Computed values

| Compound | Space group | Functional | Net magnetic moment [μB/formula unit] |
|---|---|---|---|
| orthorhombic ScCuBaTeSe2 | Cmcm | r2SCAN+rVV10 | 0.00 |